Simulation summary

Formula; Symmetry; System; Method; Remark; Result
C14H9BrN2O2; P21; -; r2SCAN+rVV10; -; "electron density of states mass 11 m_e; effective density of conduction states at 300 K 8.9e+20 per cm³; distance to the next conduction band 0.00 eV; hole mass 6.2 m_e; hole density of states mass 12 m_e; effective density of valence states at 300 K 1e+21 per cm³"
Co2NiPdN; P4/mmm; -; r2SCAN meta-GGA; -; "mean Bader basin volume (Co) 9.8 Å³; mean Bader basin volume (Ni) 10.0 Å³; mean Bader basin volume (Pd) 16.6 Å³; mean Bader basin volume (N) 8.1 Å³"
ScTiSb; P4/nmm; -; r2SCAN meta-GGA; -; "shear modulus 48 GPa; Young's modulus 123 GPa"
Cs2AcBiSe4; P2/m; -; r2SCAN+rVV10; -; "electrons per atom (filled shells, Cs 5p) 6.0; band centre from the valence band top (filled shells, Cs 5p) -8.01 eV; electrons per atom (filled shells, Bi 6s) 2.0; band centre from the valence band top (filled shells, Bi 6s) -9.66 eV; electrons per atom (filled shells, Bi 6p) 2.2; electrons per atom (filled shells, Ac 6d) 1.8"
rock-salt CaO; Fm-3m; temperature: 600; Boltzmann equation in PET-MAD, on a structure that the potential relaxed and DFT didn't; -; "share of the lattice thermal conductivity that is tunnelling between modes at 600 K by the Boltzmann equation in a learned potential 1.97 %; share of the heat-carrying phonons' scattering that is by four-phonon collisions at 600 K by the Boltzmann equation in a learned potential 18.6 %; free path beyond which half of the heat is carried at 600 K by the Boltzmann equation in a learned potential 12.5 nm; lattice thermal conductivity along a at 600 K by the Boltzmann equation in a learned potential 11.66 W/(m K); lattice thermal conductivity along b at 600 K by the Boltzmann equation in a learned potential 11.66 W/(m K); lattice thermal conductivity along c at 600 K by the Boltzmann equation in a learned potential 11.66 W/(m K)"
SmOF; R-3m; C on O's site, in the growth that favours it most; r2SCAN with HSE06 band edges; further charges may be stable; "formation energy with Fermi level at valence band top (charge +4) -7.17 eV; formation energy with Fermi level at valence band top (charge +3) -4.39 eV; formation energy with Fermi level at valence band top (charge +2) -2.26 eV; formation energy with Fermi level at valence band top (charge 0) 3.88 eV; formation energy with Fermi level at valence band top (charge -1) 7.21 eV"
ferroelectric LiTaO3; R3c; Mo on Li's site, in the growth that favours it most; r2SCAN with HSE06 band edges; further charges may be stable; formation energy with Fermi level at valence band top (charge -1) 6.79 eV
ThGeTe; I4/mmm; electrons; r2SCAN + spin-orbit coupling; The undoped crystal's own electrons and holes change the coefficient by 10 μV/K or more up to 10²¹ per cm³ at 300 K, up to 10²¹ at 600 K and up to 10²¹ at 900 K, and the second set's often at heavier doping and lower temperature too. Those values hang on the overlap, and on giving electrons and holes the same relaxation time. r2SCAN can close a real gap. HSE06 gives these bands no gap; "Seebeck coefficient at 900 K (doping 1e+18 per cm³) -12 μV/K; Seebeck coefficient at 900 K (doping 1e+19 per cm³) -13 μV/K"